DFT results

Compound	Symmetry	System	Method	net spin moment [μB per atom]
MgAl2TiO6	R3, No. 146	-	r2SCAN+U	0.00
(10-10)-oriented CoPt5 surface	P-62m, No. 189	8.2 Å film	DFT-PBEsol	0.69